Calculated properties

[r²SCAN] nickeline (nickel monoarsenide) (P6_3/mmc): integrated solar absorptance A_sol of an optically flat surface = 33 %, plasmonic quality factor −ε1/ε2 at 633 nm = 0.69, optical reflectance for 633 nm light = 67 %, T_vis (daylight, 10 nm thick film) = 32 %, difference in reflectivity between polarization directions at a wavelength of 633 nm = 1 points, mean imaginary relative permittivity ε″ due to interband transitions in the 800–2500 nm range = 34.3
[r²SCAN] Sc3HgC (Pm-3m): integrated solar absorptance A_sol of an optically flat surface = 55 %, plasmonic quality factor −ε1/ε2 at 633 nm = 0.00, optical reflectance for 633 nm light = 41 %